First-principles data

r2SCAN+rVV10 gives Br2 Hf1 I4 In2 (C2/m) an EFG tensor eigenvalue V$_{zz}$ for In of -1.08 ×10²¹ V/m², a quadrupole asymmetry parameter for indium of 0.10, a modulus of the indium nuclear quadrupole coupling e²Qq/h of 20.2 MHz, a maximum indium nuclear quadrupole resonance (NQR) frequency of 3.36 MHz, an EFG tensor eigenvalue V$_{zz}$ for Hf of -15.5 ×10²¹ V/m² and a quadrupole asymmetry parameter for hafnium of 0.13.
r2SCAN predicts that Ga1 Mo1 Zr2 (P4/mmm) has an EFG tensor eigenvalue V$_{zz}$ for Zr of 2.30 ×10²¹ V/m², a quadrupole asymmetry parameter for zirconium of 0.00, a modulus of the zirconium nuclear quadrupole coupling e²Qq/h of 9.80 MHz, a maximum zirconium nuclear quadrupole resonance (NQR) frequency of 2.94 MHz, an EFG tensor eigenvalue V$_{zz}$ for Mo of 7.16 ×10²¹ V/m² and a quadrupole asymmetry parameter for molybdenum of 0.00.
r2SCAN+U gives Ra2LaCu2TaO8 (P4/mmm) an EFG tensor eigenvalue V$_{zz}$ for Ra of 6.54 ×10²¹ V/m², a quadrupole asymmetry parameter for radium of 0.00, an EFG tensor eigenvalue V$_{zz}$ for La of -7.53 ×10²¹ V/m², a quadrupole asymmetry parameter for lanthanum of 0.00, a modulus of the lanthanum nuclear quadrupole coupling e²Qq/h of 37.5 MHz and a maximum lanthanum nuclear quadrupole resonance (NQR) frequency of 8.04 MHz.
r2SCAN gives Au3 Pd4 Zr2 (C2/m) an EFG tensor eigenvalue V$_{zz}$ for Zr of 1.79 ×10²¹ V/m², a quadrupole asymmetry parameter for zirconium of 0.25, a modulus of the zirconium nuclear quadrupole coupling e²Qq/h of 7.62 MHz and a maximum zirconium nuclear quadrupole resonance (NQR) frequency of 2.26 MHz.
r2SCAN gives Ag2 Ca1 O12 V4 (P4/nbm) an EFG tensor eigenvalue V$_{zz}$ for V of -5.15 ×10²¹ V/m², a quadrupole asymmetry parameter for vanadium of 0.40, a modulus of the vanadium nuclear quadrupole coupling e²Qq/h of 6.48 MHz and a maximum vanadium nuclear quadrupole resonance (NQR) frequency of 1.36 MHz.
r2SCAN predicts that Cu2 Y1 Zn3 (P6/mmm) has an EFG tensor eigenvalue V$_{zz}$ for Y of 3.69 ×10²¹ V/m², a quadrupole asymmetry parameter for yttrium of 0.00, an EFG tensor eigenvalue V$_{zz}$ for Cu of -2.11 ×10²¹ V/m², a quadrupole asymmetry parameter for copper of 0.00, a modulus of the copper nuclear quadrupole coupling e²Qq/h of 11.2 MHz and a maximum copper nuclear quadrupole resonance (NQR) frequency of 5.62 MHz.
r2SCAN gives Cu1 Ga3 Sr1 (Cmcm) an EFG tensor eigenvalue V$_{zz}$ for Sr of 3.03 ×10²¹ V/m², a quadrupole asymmetry parameter for strontium of 0.02, a modulus of the strontium nuclear quadrupole coupling e²Qq/h of 22.3 MHz, a maximum strontium nuclear quadrupole resonance (NQR) frequency of 3.72 MHz, an EFG tensor eigenvalue V$_{zz}$ for Cu of -1.22 ×10²¹ V/m² and a quadrupole asymmetry parameter for copper of 0.84.
r2SCAN predicts that Tl2HfW3O12 (R-3m) has an EFG tensor eigenvalue V$_{zz}$ for W of -21.7 ×10²¹ V/m² and a quadrupole asymmetry parameter for tungsten of 0.61.